DFT results

compound, theory, remark, result
R-3m NaHoS2(10-14)/P21/m ZrS3(001) junction, r²SCAN+rVV10, -, work of separation 0.338 J/m²; minimum interfacial distance 3.16 Å; interface dipole Δ 0.213 eV
P42/mnm TaO2(100)/I-43d Bi4Si3O12(110) junction, r²SCAN+rVV10, this method failed a lab check: work of separation, work of separation 0.871 J/m²
P63/mmc WSe2(0001)/I4/m CsAgO(101) junction, r²SCAN+rVV10, -, work of separation 0.180 J/m²; minimum interfacial distance 3.46 Å; interface dipole Δ 1.32 eV
Pnma YAlO3(100)/Pnma GdAlO3(100) junction, r²SCAN+rVV10, -, work of separation 3.96 J/m²; minimum interfacial distance 1.90 Å; interface dipole Δ -0.11 eV
P4/nmm SnO(001)/Pna21 CdP2(100) junction, r²SCAN+rVV10, -, work of separation 0.49 J/m²; minimum interfacial distance 3.09 Å; interface dipole Δ -0.40 eV
Fm-3m Cs2PbCl6(100) on Fm-3m ScN(100), r²SCAN+rVV10, -, work of separation 0.275 J/m²; minimum interfacial distance 2.76 Å; interface dipole Δ 0.599 eV
I4/mmm TiGa3(101)/P63/mmc NbSe2(0001) junction, r²SCAN+rVV10, -, work of separation 1.36 J/m²; minimum interfacial distance 2.36 Å; ΔΦ (TiGa3 relative to NbSe2) -1.25 eV
P63/mmc La(0001)/P2/c YTaO4(001) junction, r²SCAN+rVV10, this method failed a lab check: work of separation, work of separation 1.45 J/m²
Au(111) in contact with HfSiO4(100), r²SCAN+rVV10, this method failed a lab check: a work of adhesion's change between two substrates, work of separation 0.62 J/m²; W_adh (upper limit 2 × metal surface energy) 0.62 J/m²; contact angle 120 deg
Pm-3m Ca3SnO(100)/R-3m B(01-12) junction, r²SCAN+rVV10, -, work of separation 1.93 J/m²; minimum interfacial distance 1.43 Å
Bi(0001) in contact with NiSi(210), r²SCAN+rVV10, -, work of separation 1.06 J/m²; W_adh (upper limit 2 × metal surface energy) 0.62 J/m²; contact angle 0 deg; interface distance d_int 1.92 Å
Fdd2 Sr3P4(110)/Pmc21 AlInN2(100) [wurtzite (11-20)] junction, r²SCAN+rVV10, -, work of separation 1.49 J/m²; minimum interfacial distance 1.76 Å; interface dipole Δ -1.01 eV